Computed values

Calculations on AlGaCu₂Se₄ in I-4, no. 82 (temperature: 300) with Boltzmann equation in r²SCAN yield a mean phonon thermal conductivity at 300 K calculated with the r2SCAN functional of 7 W/m-K, a r2SCAN BTE phonon thermal conductivity κph in the direction of poorest heat conduction at 300 K of 6.94 W/m-K, a max/min LTC anisotropy at 300 K (DFT-r2SCAN + BTE) of 1.02, a mean ratio of phonon line width to phonon frequency at 300 K (DFT-BTE, r2SCAN) of 1.70 % and a ratio of coherence conductivity κc to total lattice thermal conductivity κL at 300 K (BTE with the r2SCAN functional) of 1.45 %.
With Boltzmann equation in r²SCAN, we obtain for In₂TeO₆ in P4₂/mnm, no. 136 (temperature: 300) a mean phonon thermal conductivity at 300 K calculated with the r2SCAN functional of 19.9 W/m-K, a r2SCAN BTE phonon thermal conductivity κph in the direction of poorest heat conduction at 300 K of 19.39 W/m-K, a max/min LTC anisotropy at 300 K (DFT-r2SCAN + BTE) of 1.08, a mean ratio of phonon line width to phonon frequency at 300 K (DFT-BTE, r2SCAN) of 1.07 % and a ratio of coherence conductivity κc to total lattice thermal conductivity κL at 300 K (BTE with the r2SCAN functional) of 1.93 %.
With Boltzmann equation in r²SCAN, we obtain for GaInZn₂Li₂P₄ in Pmm2, no. 25 (temperature: 300) a mean phonon thermal conductivity at 300 K calculated with the r2SCAN functional of 10.7 W/m-K, a r2SCAN BTE phonon thermal conductivity κph in the direction of poorest heat conduction at 300 K of 8.40 W/m-K, a max/min LTC anisotropy at 300 K (DFT-r2SCAN + BTE) of 1.44, a mean ratio of phonon line width to phonon frequency at 300 K (DFT-BTE, r2SCAN) of 1.84 % and a ratio of coherence conductivity κc to total lattice thermal conductivity κL at 300 K (BTE with the r2SCAN functional) of 1.29 %.
With Boltzmann equation in r²SCAN, we obtain for tetragonal perovskite TaRbO₃ (temperature: 300) a mean phonon thermal conductivity at 300 K calculated with the r2SCAN functional of 7.4 W/m-K, a r2SCAN BTE phonon thermal conductivity κph in the direction of poorest heat conduction at 300 K of 4.12 W/m-K, a max/min LTC anisotropy at 300 K (DFT-r2SCAN + BTE) of 2.21, a mean ratio of phonon line width to phonon frequency at 300 K (DFT-BTE, r2SCAN) of 2.73 % and a ratio of coherence conductivity κc to total lattice thermal conductivity κL at 300 K (BTE with the r2SCAN functional) of 4.37 %.